Calculated properties

| crystal | symmetry | functional | result |
|---|---|---|---|
| GaAlP2 | R3m | SCAN+rVV10 | volume of the unit cell (hexagonal axes) 485.9 Å³; number of formula units Z 6; volume per atom 20.25 Å³ |
| LaNi3N | Pm-3m | DFT-r2SCAN | volume of the unit cell 65.75 Å³; number of formula units Z 1; volume per atom 13.15 Å³ |